Computed values

SnS2 (0001)/hexagonal GaN (0001)A interface
functional: r²SCAN+rVV10
work of interfacial separation: 1.26 J m⁻²
shortest interatomic distance across the interface: 1.66 Å
interface dipole: 0.423 eV

TiNbSbO6 [P-1], neutral O vacancy, O-rich
functional: r²SCAN+U
formation energy E_f: 4.5 eV

GeSiS4 [I-4], at 300 K
functional: r2SCAN meta-GGA
phonon thermal conductivity in the a direction inside one 100 nm grain: 5.3 W/mK
lattice thermal conductivity along the b axis within a single 100 nm grain: 5.3 W/mK
κ_L ∥ c (within one 100 nm grain): 6.2 W/mK

monolayer SnSe on Sc(0001)
functional: r²SCAN+rVV10
remark: the sheet didn't stay whole
unrelaxed work of separation W_sep: 4.26 J m⁻²
WF of the contact: 3.73 eV
vacuum level shift on adding the 2D layer: 0.873 eV

tin thiohypodiphosphate [Pc], p-type conduction
functional: HSE06 with spin–orbit coupling
peak thermoelectric power factor per relaxation time at 300 K: 16 ×10¹⁰ W/(m K² s)
peak thermoelectric power factor per relaxation time at 600 K: 29 ×10¹⁰ W/(m K² s)
peak thermoelectric power factor per relaxation time at 900 K: 33 ×10¹⁰ W/(m K² s)

Y4MgRuCu2 [R-3m]
functional: r2SCAN meta-GGA
mean net atomic charge of Y from Bader analysis: 1.40 e
mean net atomic charge of Mg from Bader analysis: 0.26 e
mean net atomic charge of Ru from Bader analysis: -2.34 e
mean net atomic charge of Cu from Bader analysis: -1.76 e

Hf2FeSi [Cmcm]
functional: r2SCAN meta-GGA
elastic modulus c11: 182 GPa
elastic modulus c12: 74.9 GPa
elastic modulus c13: 154 GPa
elastic modulus c22: 290 GPa
elastic modulus c23: 83.0 GPa
elastic modulus c33: 249 GPa

NaAuI6 [P-1]
functional: r²SCAN+rVV10 shifted to the HSE06 gap
static refractive index n(0): 2.82
ion-clamped dielectric constant: 7.96
index of refraction n for 589 nm light: 2.82
Δn(λ → ∞): 0.607
birefringence at 589 nm: 1.233
direct-transition absorption onset at α = 1 × 10⁴ cm⁻¹: 1.63 eV

anatase titanium dioxide, H at an interstitial site complexed with a Ti vacancy
functional: HSE06 hybrid DFT
remark: the host may rearrange around v_Ti–H_i(+1); the host may rearrange around v_Ti(0)
E_b for V_Ti⁰ + H_i⁺¹ -> (V_Ti-H_i)⁺¹ (positive = bound): 0.82 eV

UI2Cl [Cmcm]
functional: r²SCAN+rVV10 shifted to the HSE06 gap
static refractive index n(0): 2.22
ion-clamped dielectric constant: 4.92
index of refraction n for 589 nm light: 1.91
Δn(λ → ∞): 0.331
birefringence at 589 nm: 0.866
direct-transition absorption onset at α = 1 × 10⁴ cm⁻¹: 1.77 eV

Hf4Ni4TlInSb2 [I-4]
functional: PET-OMat-S+D3(BJ) (machine-learned potential)
frequency of the lowest Γ-point optical mode (negative values denote imaginary frequencies): 79.58 cm^-1

HfRhPdPt [Pmmm]
functional: r2SCAN meta-GGA
principal component of the electric field gradient at the rhodium site: -4.83 ×10²¹ V/m²
rhodium electric field gradient (EFG) asymmetry parameter: 0.12

SrV2O5 [Pmmn]
functional: HSE06 hybrid DFT
theoretical energy band gap: 3.3 eV

Mn2OsSi [F-43m]
functional: RPA@PBEsol
remark: doubtful: it includes the strain energy of another functional's geometry
ΔE_f: -0.3 eV per atom

PdCu2Au2Zn2 [C2/m]
functional: r2SCAN meta-GGA
unscreened Drude plasma energy: 7.63 eV
smallest principal value of unscreened ħω_p: 7.02 eV
LSPR quality factor −ε′/ε″ (λ = 633 nm): 1.4
opaque-surface solar absorptance α_sol: 24 %
visible light transmission (VLT) through a 10 nm film: 40 %
hyperbolic spectral bandwidth Δ(ħω): 0.00 eV

Hf3TaAl8 [R3m]
functional: r2SCAN meta-GGA
modulus of rigidity: 103 GPa
E-modulus: 246 GPa
Poisson ratio (ν): 0.20
mass per unit volume: 7.73 g/cm3
bulk modulus under hydrostatic loading: 135 GPa
universal anisotropy index (5G_V/G_R + K_V/K_R − 6): 0.04

KCa4(AsO4)3 [C2/c]
functional: r2SCAN meta-GGA
net magnetization: 0.0 Bohr magnetons per atom

BaSbSe2F [P-1]
functional: r²SCAN+rVV10
number of 5p electrons per barium atom in filled states: 6.0
mean energy of the filled barium 5p states measured from the valence band edge: -11.39 eV
number of 5s electrons per antimony atom in filled states: 1.8
mean energy of the filled antimony 5s states measured from the valence band edge: -8.30 eV
number of 5p electrons per antimony atom in filled states: 2.3
mean energy of the filled antimony 5p states measured from the valence band edge: -2.76 eV

KTlCaCl6 [P-31c]
functional: r²SCAN+rVV10
hole effective mass m_h* in the (001) plane: 19 m0
c-axis hole effective mass: 8.6 m0

KHgRhF6 [Imma]
functional: r2SCAN meta-GGA
energy above the convex hull: 58 meV atom⁻¹
cohesive energy per atom: 3.33 eV per atom
mass per unit volume: 5.06 g/cm3
spin-orbit-corrected formation energy per atom: -1.994 eV per atom

PtOF2 [Pca2_1], native F interstitial, in equilibrium with the phases into which the crystal would decompose
functional: r²SCAN+rVV10 with HSE06 band edges
energy of defect formation with the Fermi level at the gap centre: 3.13 eV

Ag7AlF12 [P-1]
functional: r2SCAN meta-GGA
average volume per atom: 14 A^3/atom

CaFe2O4-type magnesium aluminate
functional: r2SCAN meta-GGA
ΔE(VB1–VB2): 0.00 eV

KTlSiTe2S [C2/m]
functional: r²SCAN+rVV10
electron effective mass: 0.96 m0